Computed values

compound  symmetry  functional  remark  mixing enthalpy with respect to Cm Zn₅S₃Se₂ and Cm Mg₅S₃Se₂ [meV atom⁻¹]
Mg3Zn2S3Se2  Cm  optB88-vdW+U  doubtful: it includes the strain energy of another functional's geometry  19.32